| formula | symmetry | theory | result |
|---|---|---|---|
| Zr2NiGeSi | C2/m | r2SCAN meta-GGA | n(Ge 4p) per atom summed over filled states 3.1; barycentre of the filled part of the Ge 4p band referenced to the Fermi energy -3.70 eV; n(Si 3p) per atom summed over filled states 3.0; barycentre of the filled part of the Si 3p band referenced to the Fermi energy -3.36 eV |
| MgZrPdCu | F-43m | r2SCAN meta-GGA | n(Zr 4d) per atom summed over filled states 3.3; barycentre of the filled part of the Zr 4d band referenced to the Fermi energy -2.23 eV; n(Pd 4d) per atom summed over filled states 9.3; barycentre of the filled part of the Pd 4d band referenced to the Fermi energy -3.63 eV; n(Cu 3d) per atom summed over filled states 9.7; barycentre of the filled part of the Cu 3d band referenced to the Fermi energy -3.19 eV |
| Ca4HfNb3N8 | R-3m | r2SCAN meta-GGA | n(Hf 5d) per atom summed over filled states 2.1; barycentre of the filled part of the Hf 5d band referenced to the Fermi energy -4.68 eV; n(Nb 4d) per atom summed over filled states 3.1; barycentre of the filled part of the Nb 4d band referenced to the Fermi energy -4.46 eV; n(N 2p) per atom summed over filled states 4.4; barycentre of the filled part of the N 2p band referenced to the Fermi energy -4.25 eV |
| ScPdAu4 | #12 | r2SCAN meta-GGA | n(Sc 3d) per atom summed over filled states 1.8; barycentre of the filled part of the Sc 3d band referenced to the Fermi energy -3.04 eV; n(Pd 4d) per atom summed over filled states 9.4; barycentre of the filled part of the Pd 4d band referenced to the Fermi energy -2.66 eV; n(Au 5d) per atom summed over filled states 9.7; barycentre of the filled part of the Au 5d band referenced to the Fermi energy -4.73 eV |
| V2Pd9Sb | P4/mmm | r2SCAN meta-GGA | n(Sb 5p) per atom summed over filled states 3.1; barycentre of the filled part of the Sb 5p band referenced to the Fermi energy -4.92 eV |
| LiBi3O4I2 | #38 | r2SCAN meta-GGA | n(Bi 6s) per atom summed over filled states 1.8; occupied Bi 6s band centre relative to the VBM -9.03 eV; n(Bi 6p) per atom summed over filled states 1.5; occupied Bi 6p band centre relative to the VBM -3.89 eV; n(O 2p) per atom summed over filled states 5.0; occupied O 2p band centre relative to the VBM -3.11 eV |
| La2Pd4AuGa3 | #115 | r2SCAN meta-GGA | n(Au 5d) per atom summed over filled states 9.6; barycentre of the filled part of the Au 5d band referenced to the Fermi energy -4.73 eV; n(Ga 4s) per atom summed over filled states 1.2; barycentre of the filled part of the Ga 4s band referenced to the Fermi energy -6.52 eV; n(Ga 4p) per atom summed over filled states 2.1; barycentre of the filled part of the Ga 4p band referenced to the Fermi energy -2.77 eV |
| TiNiB | #63 | r2SCAN meta-GGA | n(Ti 3d) per atom summed over filled states 2.9; barycentre of the filled part of the Ti 3d band referenced to the Fermi energy -2.45 eV; n(Ni 3d) per atom summed over filled states 8.8; barycentre of the filled part of the Ni 3d band referenced to the Fermi energy -1.95 eV; n(B 2p) per atom summed over filled states 2.7; barycentre of the filled part of the B 2p band referenced to the Fermi energy -4.06 eV |